Calculated properties

## Cs2NaMoF6 (Fm-3m)
r²SCAN+U results
average molybdenum spin moment with its induced spin polarisation included: 3 μ_B

## bismuth octaborate (P-1)
r2SCAN results
per-atom electron population of the occupied O(2p) states: 4.9
band center ε_2p − E_VBM of occupied O states: -3.59 eV